{"formula": "Ti4InB2C2", "sg": "R3m, rhombohedral", "xc": "DFT (r2SCAN)", "lowest principal resistivity ρ_min at room temperature (phonon scattering only) [uOhm cm]": 10.40, "maximum-to-minimum directional resistivity ratio": 6.49, "phonon-limited resistivity at 77 K from the Ziman formula (r2SCAN) [uOhm cm]": 0.95, "temperature coefficient of the phonon-limited resistivity at room temperature in r2SCAN [% per K]": 0.463, "electron transport lifetime τ_tr at room temperature (Drude model, r2SCAN) [fs]": 47.1, "unscreened plasma frequency ω_p from the r²SCAN functional [eV]": 2.68}
{"formula": "InAl2Sb3", "sg": "I-4m2, tetragonal", "xc": "HSE06@PBE", "calculated E_g (direct) [eV]": 1.630}
{"formula": "Bi2MoO5Br2", "sg": "Amm2, orthorhombic", "xc": "optB86b-vdW", "formation energy from the elements [eV atom⁻¹]": -1.5}
{"formula": "AlInSb2", "sg": "P-4m2, tetragonal", "xc": "DFT (LDA)", "volume [Å³ per atom]": 31}